Simulation summary

| Compound | Symmetry | Case | Method | Remark | Result | experiment |
|---|---|---|---|---|---|---|
| Mg24Pt16Zn9 | R3m | - | r2SCAN | - | density 8.55 g/cm³; energy above competing phases 26 meV/atom; cohesive energy 3.64 eV/atom; states at Fermi level 0.30 per eV per atom | - |
| ScSnF5 (scandium tin fluoride) | C2/c | - | r2SCAN | has imaginary modes | electronic permittivity 2.68; refractive index 1.64; birefringence 0.088; reflectance below the gap 0.058; electronic polarisability 9.65 Å³ per formula unit; highest polar longitudinal frequency 614 cm-1 | - |
| CaPdO3 (calcium palladium oxide) | P6322 | neutral Pd-site vacancy (V_Pd), 30-atom cell | HSE06 | - | calculated widest gap near the Fermi level 1.156 eV; calculated gap between filled and empty levels 0.000 eV; net spin moment of the cell 4 μB; largest spin moment on one atom 0.521 μB | - |
| MgCdGe2As4 | I-4 | at 1 GPa | HSE06 | - | lowest optical phonon at the zone centre (negative if imaginary) 58.32 cm⁻¹ | - |
| Ga3AlAs4 | P-4m2 | - | HSE06 | - | calculated band gap 1.69 eV | Ga0.75Al0.25As (alloy, F-43m): band gap 1.81 eV (film, 300 K, direct, reflectivity) |
| CuF | F-43m | - | r2SCAN | - | cohesive energy 3.30 eV per atom | - |
| BiScSe3 (bismuth scandium selenide) | P21/m | - | HSE06 + spin-orbit coupling | - | undoped Seebeck coefficient (best conducting, 600 K) 108 μV/K; undoped Seebeck coefficient (best conducting, 900 K) 58 μV/K; undoped Seebeck coefficient (second, 600 K) -245 μV/K; undoped Seebeck coefficient (second, 900 K) -134 μV/K; undoped Seebeck coefficient (third, 600 K) 318 μV/K; undoped Seebeck coefficient (third, 900 K) 311 μV/K | - |
| WGe2 (tungsten germanide) | I4/mmm | - | r2SCAN | - | unscreened plasma energy of free electrons 2.95 eV; least unscreened plasma energy over polarisations 2.67 eV; lowest plasmon 20.90 eV; interband onset 0.95 eV; sunlight absorbed by an opaque piece 48 %; daylight through a 10 nm film 11 % | - |
| interface between a-GeMgO3 and GaN | - | - | dielectric-dependent PBE0 | a learned potential made the glass | calculated insulator gap 5.927 eV | - |
| Sr3CaSn4O12 (strontium calcium tin oxide) | Pm | p-type carriers | r²SCAN + spin-orbit coupling | - | Seebeck coefficient at 900 K (doping 1e+18 per cm³) 819 μV/K; Seebeck coefficient at 900 K (doping 1e+19 per cm³) 621 μV/K; Seebeck coefficient at 900 K (doping 1e+20 per cm³) 423 μV/K; Seebeck coefficient at 900 K (doping 1e+21 per cm³) 228 μV/K | - |
| Cu2NiF5 | Cmcm | (100) surface, ending in Cu2NiF5 over Cu2NiF5 | r2SCAN | - | work function 4.76 eV | - |
| FeCo4Mn intermetallic | P6/mmm | - | HSE06 | - | net magnetic moment 2.49 μB/atom | - |
| ZrTa3B4 (zirconium tantalum boride) | Pmm2 | - | r2SCAN | - | states at Fermi level with spin-orbit coupling 0.21 per eV per atom; cohesive energy with spin-orbit coupling 7.45 eV/atom | - |
| Ag3AsO4 | C2/c | - | r²SCAN + spin-orbit coupling | The undoped crystal's own electrons and holes change the coefficient by 10 μV/K or more up to 10¹⁹ per cm³ at 600 K and up to 10²⁰ at 900 K, and the second set's often at heavier doping and lower temperature too. Those values, of which some even have their sign reversed, hang on the gap, and on giving electrons and holes the same relaxation time. r2SCAN usually makes a gap too narrow. HSE06 gives these bands a gap of 1.28 eV | undoped Seebeck coefficient (third, 600 K) -226 μV/K; undoped Seebeck coefficient (third, 900 K) -200 μV/K | - |
| orthorhombic BaBr2 | Pnma | - | r²SCAN+rVV10 | - | mean electron effective mass 0.66 m_e | - |
| AgAuSn4 intermetallic | I-4m2 | - | r2SCAN | - | interband ε2 (0.5 eV) 157; interband ε2 (0.75 eV) 127; interband ε2 (1 eV) 77; interband ε2 (1.25 eV) 45; interband ε2 (1.5 eV) 34; interband ε2 (2 eV) 19 | - |
| C18H5F5 | P-1 | - | r²SCAN+rVV10 | - | energy above hull 515 meV/atom; cohesive energy 5.62 eV/atom; density 1.62 g/cm³ | - |
| NpF5 (neptunium fluoride) | C2/c | - | r²SCAN+rVV10 shifted to the HSE06 gap | - | refractive index at 589 nm (at 7° from c) 1.53; refractive index at 589 nm (nearly perpendicular to the bc plane) 1.66; refractive index at 589 nm (along b) 1.67 | - |
| C11H12O7S | P21/m | - | r²SCAN+rVV10 | - | hole mass (at 14° from c) 36 m_e; hole mass (at 14° from the normal to the bc plane) 42 m_e; hole mass (along b) 48 m_e | - |
| TiCrPt6 intermetallic | P4/mmm | - | r2SCAN | - | sizes of spin moments (with spin-orbit coupling, Cr) 3.32 μB; net spin moment (with spin-orbit coupling) 3.20 μB per formula unit | - |
| Fr2SnBrCl5 | I4mm | - | r²SCAN+rVV10 | - | energy above hull 3 meV/atom; density 4.69 g/cm³; formation energy with spin-orbit coupling -1.776 eV/atom | - |
| V5Fe intermetallic | Cmmm | - | r2SCAN | - | unscreened plasma energy of free electrons 5.23 eV; least unscreened plasma energy over polarisations 4.27 eV; lowest plasmon 10.46 eV; plasmonic quality −ε1/ε2 at 633 nm 0.19; sunlight absorbed by an opaque piece 35 %; daylight through a 10 nm film 14 % | - |
| SrCuBi intermetallic | P63/mmc | (10-12) facet | r²SCAN+rVV10 | - | surface energy 0.81 J/m2 | - |
| Y5Ir4Zn intermetallic | P4/mmm | - | r2SCAN | - | field gradient Vzz (Zn) 3.75 ×10²¹ V/m²; field gradient's asymmetry (Zn) 0.00; quadrupole coupling size (Zn) 11.1 MHz; highest NQR line (Zn) 3.32 MHz | - |
| Zr2V4Si3C3 | C2/c | - | r2SCAN | - | interband ε2 (3 eV) 14; interband ε2 (5 eV) 14 | - |
| WTe3 (tungsten telluride) | Cmcm | - | rVV10 | - | volume 27.0 Å³/atom | - |
| SrF (strontium fluoride) | P4/nmm | - | r²SCAN+rVV10 | - | cohesive energy 4.59 eV/atom; density 3.32 g/cm³ | - |
| La3HgO (lanthanum mercury oxide) | Pm-3m | - | r2SCAN | - | volume 25.8 Å³/atom | - |
| YAB (YAl3(BO3)4) | R32 | - | r2SCAN | - | electrons per atom (filled shells, O 2p) 5.0; band centre from the valence band top (filled shells, O 2p) -2.98 eV | - |
| ZrAs (zirconium arsenide) | R3m | - | r2SCAN | - | interband ε2 (0.5 eV) 31; interband ε2 (0.75 eV) 50; interband ε2 (1 eV) 40; interband ε2 (1.25 eV) 30; interband ε2 (1.5 eV) 25; interband ε2 (2 eV) 16 | - |
| Li2Ti6O13 (lithium titanium oxide) | C2/m | Mg-on-Li substitution (Mg_Li), in the growth that favours it most | r²SCAN with HSE06 band edges | further charges may be stable | formation energy with Fermi level at valence band top (charge +1) -3.07 eV | - |
| TiNiP | Pnma | (001) surface, ending in Ni over P | r2SCAN | - | outer atoms move out from slab middle (Ni) -0.20 Å | - |